Computed values

With LDA, we obtain for Ba2CdS4Sr (Cmmm, No. 65) an electron band mass of 0.20 m₀.

With PBEsol+SOC, we obtain for BaSr2Al2Sn2 (Immm) a Drude plasma energy of 2.2 eV, an RMS Fermi speed of 0.45 ×10⁶ m/s, a spin-summed Fermi-level DOS of 0.30 per eV per atom, an Eliashberg coupling constant λ of 0.25, a transport EPC parameter of 0.27 and a phonon energy ħω where cumulative λ_tr(ω) reaches λ_tr/2 of 13 meV.